Computed values

Compound, Symmetry, Method, DOS at E_F with SOC [per eV per atom], E_coh with spin-orbit coupling [eV/atom]
Sc2HfCo9, "R-3m, rhombohedral", r2SCAN, 1.13, 4.83